DFT results

When TlAuSe (Cmcm, no. 63) is calculated with r2SCAN+rVV10, the ρ_calc is 9.47 g cm⁻³, the decomposition energy ΔEd (compound minus competing phases) is 48 meV/atom and the cohesive energy is 3.20 eV/atom. When Na4Zr5S11 (P2/m, no. 10) is calculated with DFT-PBEsol, the formation energy from the elements is -1.54 eV/atom.